## GeSb4Se7 [P-3m1], +1.5% shear strain between [1-100] and [0001]
optPBE-vdW results
lowest optical phonon at the zone centre (negative if imaginary): 13.86 cm⁻¹

## tetragonal NaAuZn2Sn [I4mm]
HSE06 results
lowest optical phonon at the zone centre (negative if imaginary): 68.55 cm⁻¹

## SrLaNS [R3m]
r2SCAN results
lowest optical phonon at the zone centre (negative if imaginary): 90.23 cm⁻¹
mean lattice thermal conductivity at 300 K: 5.121 W/(m K)
lattice thermal conductivity across the c axis at 300 K: 5.210 W/(m K)
lattice thermal conductivity along the c axis at 300 K: 4.944 W/(m K)
mean lattice thermal conductivity at 300 K with a single isotope of each element: 5.136 W/(m K)

## orthorhombic Pb2HfOS3 [Immm], lattice fixed to that of Ba2HfOS3
r2SCAN results
lowest optical phonon at the zone centre (negative if imaginary): -133.3 cm⁻¹